Calculated properties

compound & symmetry & method & result \\
\hline
Rh3Bi2S2 & R-3m & r2SCAN & Bader partial charge averaged over Rh sites -0.09 e; Bader partial charge averaged over Bi sites 0.76 e; Bader partial charge averaged over S sites -0.62 e \\
Na2Mo3Te3O16 & C2 & r2SCAN & Bader partial charge averaged over Na sites 0.91 e; Bader partial charge averaged over Mo sites 2.81 e; Bader partial charge averaged over Te sites 2.47 e; Bader partial charge averaged over O sites -1.10 e \\
Mg2Ag5Zn2 & P-6m2 & r2SCAN & Bader partial charge averaged over Mg sites 1.58 e; Bader partial charge averaged over Ag sites -0.64 e; Bader partial charge averaged over Zn sites 0.01 e \\
K$_3$Ba$_2$PaO$_6$ & C2/m & r2SCAN & Bader partial charge averaged over K sites 0.82 e; Bader partial charge averaged over Ba sites 1.51 e; Bader partial charge averaged over Pa sites 2.83 e; Bader partial charge averaged over O sites -1.38 e \\
Sc$_6$AlP$_2$Se$_3$ & C2/m & r2SCAN & Bader partial charge averaged over Sc sites 1.59 e; Bader partial charge averaged over Al sites -1.48 e; Bader partial charge averaged over P sites -1.89 e; Bader partial charge averaged over Se sites -1.43 e \\
Hf$_6$FeAl$_2$ & P-62m & r2SCAN & Bader partial charge averaged over Hf sites 0.81 e; Bader partial charge averaged over Fe sites -2.13 e; Bader partial charge averaged over Al sites -1.36 e \\
ScRh$_2$Si & I4/mmm & r2SCAN & Bader partial charge averaged over Sc sites 1.56 e; Bader partial charge averaged over Rh sites -0.86 e; Bader partial charge averaged over Si sites 0.17 e \\
Bi$_3$InTe$_4$ & I4/mmm & r2SCAN+rVV10 & Bader partial charge averaged over Bi sites 0.51 e; Bader partial charge averaged over In sites 0.60 e; Bader partial charge averaged over Te sites -0.53 e \\
MgAlB$_4$ & Immm & r2SCAN & Bader partial charge averaged over Mg sites 1.68 e; Bader partial charge averaged over Al sites 2.28 e; Bader partial charge averaged over B sites -0.99 e \\
Cu2TiSn & P4/mmm & r2SCAN & Bader partial charge averaged over Cu sites -0.45 e; Bader partial charge averaged over Ti sites 1.28 e; Bader partial charge averaged over Sn sites -0.39 e \\
KMoBr$_6$ & C2/c & r2SCAN+U+rVV10 & Bader partial charge averaged over K sites 0.85 e; Bader partial charge averaged over Mo sites 1.77 e; Bader partial charge averaged over Br sites -0.44 e \\
CaMnTi$_2$O$_6$ & P4$_2$mc & r2SCAN+U & Bader partial charge averaged over Ca sites 1.60 e; Bader partial charge averaged over Mn sites 1.55 e; Bader partial charge averaged over Ti sites 2.37 e; Bader partial charge averaged over O sites -1.32 e \\
LaTe3TlZn & No. 63 & r2SCAN+rVV10 & Bader partial charge averaged over Tl sites 0.53 e; Bader partial charge averaged over La sites 1.72 e; Bader partial charge averaged over Zn sites 0.49 e; Bader partial charge averaged over Te sites -0.91 e \\
Ti$_6$RuAs$_2$ & P-62m & r2SCAN & Bader partial charge averaged over Ti sites 1.06 e; Bader partial charge averaged over Ru sites -2.54 e; Bader partial charge averaged over As sites -1.91 e \\
ZnN6O14 & Fdd2 & r2SCAN+rVV10 & Bader partial charge averaged over Zn sites 1.42 e; Bader partial charge averaged over N sites 0.91 e; Bader partial charge averaged over O sites -0.49 e \\
C$_{18}$H$_{14}$Te & C2/c & r2SCAN+rVV10 & Bader partial charge averaged over Te sites 0.97 e \\
Sr$_3$PtAg$_3$ & C2/m & r2SCAN & Bader partial charge averaged over Sr sites 1.35 e; Bader partial charge averaged over Pt sites -1.33 e; Bader partial charge averaged over Ag sites -0.91 e \\
Cs$_2$KTlF$_6$ & C2/m & r2SCAN & Bader partial charge averaged over Cs sites 0.92 e; Bader partial charge averaged over K sites 0.89 e; Bader partial charge averaged over Tl sites 1.90 e; Bader partial charge averaged over F sites -0.77 e \\
La$_3$YTe$_6$ & Pnnm & r2SCAN+rVV10 & Bader partial charge averaged over La sites 1.73 e; Bader partial charge averaged over Y sites 1.84 e; Bader partial charge averaged over Te sites -1.17 e \\
Ba2NpTiO6 & Fm-3m & r2SCAN+U & Bader partial charge averaged over Ba sites 1.58 e; Bader partial charge averaged over Np sites 2.44 e; Bader partial charge averaged over Ti sites 2.39 e; Bader partial charge averaged over O sites -1.33 e \\
KLiMnSe$_2$ & I-4m2 & r2SCAN & Bader partial charge averaged over K sites 0.84 e; Bader partial charge averaged over Li sites 0.87 e; Bader partial charge averaged over Mn sites 1.01 e; Bader partial charge averaged over Se sites -1.36 e \\
LaPd & Cmcm & r2SCAN & Bader partial charge averaged over La sites 1.38 e; Bader partial charge averaged over Pd sites -1.38 e \\
Ir$_5$Zn & P4/mmm & r2SCAN & Bader partial charge averaged over Ir sites -0.11 e; Bader partial charge averaged over Zn sites 0.53 e \\
YCo$_3$Ga$_2$ & Cmmm & r2SCAN & Bader partial charge averaged over Y sites 1.70 e; Bader partial charge averaged over Co sites -0.43 e; Bader partial charge averaged over Ga sites -0.21 e \\
Sr2PN3 & Cmcm & r2SCAN & Bader partial charge averaged over Sr sites 1.50 e; Bader partial charge averaged over P sites 3.49 e; Bader partial charge averaged over N sites -2.16 e \\
AlSiS & R-3m & r2SCAN+rVV10 & Bader partial charge averaged over Al sites 2.16 e; Bader partial charge averaged over Si sites -0.59 e; Bader partial charge averaged over S sites -1.57 e \\
Ba3NbP4 & Pnma & r2SCAN+rVV10 & Bader partial charge averaged over Ba sites 1.33 e; Bader partial charge averaged over Nb sites 1.32 e; Bader partial charge averaged over P sites -1.32 e \\
Rh$_2$Pd$_3$Pt$_2$ & C2/m & r2SCAN & Bader partial charge averaged over Rh sites 0.21 e; Bader partial charge averaged over Pd sites 0.00 e; Bader partial charge averaged over Pt sites -0.20 e \\
CsTl$_2$AgCl$_4$ & Cmcm & r2SCAN+rVV10 & Bader partial charge averaged over Cs sites 0.87 e; Bader partial charge averaged over Tl sites 0.73 e; Bader partial charge averaged over Ag sites 0.54 e; Bader partial charge averaged over Cl sites -0.72 e \\
Ba$_6$ZrS$_8$ & Fm-3m & r2SCAN+rVV10 & Bader partial charge averaged over Ba sites 1.47 e; Bader partial charge averaged over Zr sites 2.24 e; Bader partial charge averaged over S sites -1.39 e \\
K$_2$CaI$_4$ & Pbam & r2SCAN+rVV10 & Bader partial charge averaged over K sites 0.83 e; Bader partial charge averaged over Ca sites 1.54 e; Bader partial charge averaged over I sites -0.80 e \\
Mg$_8$ZnIn$_5$ & I-4 & r2SCAN & Bader partial charge averaged over Mg sites 1.39 e; Bader partial charge averaged over Zn sites -2.94 e; Bader partial charge averaged over In sites -1.63 e \\